Y2ZrIr3 (P4/mmm, no. 123), ε_biax = -2% in the (001) plane by r2SCAN → atomic volume 18.8 A^3/atom
Ca2CdSeO6 (R-3, no. 148) by r²SCAN+D3(BJ)-ATM → ε(0) 17.2
Ti5Ir (Cmmm), (031) surface by r2SCAN → work function 3.44 eV
AgCu4(AsO4)3 (C2/c, no. 15) by r²SCAN+U → electric field gradient (EFG) Vzz at silver nuclei -4.75 ×10²¹ V/m², (Vxx − Vyy)/Vzz at the Ag site 0.60